DFT-r2SCAN gives MgHgS2 (P3m1, trigonal) an elastic modulus c11 of 82.7 GPa, an elastic modulus c12 of 50.3 GPa, an elastic modulus c13 of 42.2 GPa, an elastic modulus c33 of 94.1 GPa, an elastic modulus c44 of 14.3 GPa and an elastic modulus c14 of -0.1 GPa. r2SCAN+U gives orthorhombic β-NaVO(PO4) an elastic modulus c44 of 74.0 GPa, an elastic modulus c55 of 64.2 GPa and an elastic modulus c66 of 64.5 GPa.